Simulation summary

compound & space group & theory & result \\
\hline
La2MgGa6 & P-3m1 & r2SCAN & Ga quadrupolar asymmetry parameter η$_{Q}$ 0.88; magnitude of the Ga quadrupole coupling constant 23.7 MHz; max. NQR freq. (Ga) 13.3 MHz \\
AuZr$_{2}$Hf & P4/mmm, tetragonal & r2SCAN & Hf quadrupolar asymmetry parameter η$_{Q}$ 0.00; V$_{zz}$ at the Zr nucleus 0.27 ×10²¹ V/m²; Zr quadrupolar asymmetry parameter η$_{Q}$ 0.00 \\
ZnPdIrHf & I$\bar{4}$m2, tetragonal & r2SCAN & Hf quadrupolar asymmetry parameter η$_{Q}$ 0.00; V$_{zz}$ at the Pd nucleus 4.31 ×10²¹ V/m²; Pd quadrupolar asymmetry parameter η$_{Q}$ 0.00 \\
Cr2GeS4 & Fd-3m & r2SCAN & S quadrupolar asymmetry parameter η$_{Q}$ 0.00; magnitude of the S quadrupole coupling constant 11.5 MHz; max. NQR freq. (S) 5.75 MHz \\
ordered Ba$_{0.5}$Ca$_{0.5}$AuP & P$\bar{3}$m1, trigonal & r2SCAN & P quadrupolar asymmetry parameter η$_{Q}$ 0.00 \\
Au$_{2}$YGe$_{2}$ & I4/mmm, tetragonal & r2SCAN & Y quadrupolar asymmetry parameter η$_{Q}$ 0.00; V$_{zz}$ at the Ge nucleus 2.56 ×10²¹ V/m²; Ge quadrupolar asymmetry parameter η$_{Q}$ 0.00; magnitude of the Ge quadrupole coupling constant 12.1 MHz; max. NQR freq. (Ge) 2.02 MHz \\
HgLiRb$_{2}$Cl$_{5}$ & Cmc2$_{1}$, orthorhombic & r2SCAN+rVV10 & Li quadrupolar asymmetry parameter η$_{Q}$ 0.99; magnitude of the Li quadrupole coupling constant 0.065 MHz; max. NQR freq. (Li) 0.038 MHz \\